First-principles data

Formula  Symmetry  Theory  Result
monoclinic KSb₂F₇  P2₁/c  r2SCAN+rVV10  unit cell volume (40 atoms) 635.6 Å³
orthorhombic SrAg₂Pd  Cmcm  PET-OMAD-S (machine-learned potential)  unit cell volume (Z = 4) 341.4 Å³
triclinic In₃ZrF₇  P1  r2SCAN+rVV10  unit cell volume (11 atoms) 192.7 Å³
trigonal Sc₆Mn₃Ni₆Ir₂Ga  P3̄m1  r2SCAN  unit cell volume 266.6 Å³; number of atoms in the cell 18; volume per atom 14.81 Å³
tetragonal Hg₅S₂Se₂Te  I4̄m2  Stillinger-Weber (force field)  unit cell volume 557.2 Å³; number of formula units Z 2
orthorhombic ZnHg₂Te₃  I2₁2₁2₁  r2SCAN  unit cell volume (24 atoms) 711.7 Å³
Ge2SeTe  R-3m  PBEsol  unit cell volume (hexagonal axes) 281.7 Å³; number of formula units Z 3
GeSiO4  Cmmm  SCAN  unit cell volume 102.8 Å³; number of formula units Z 2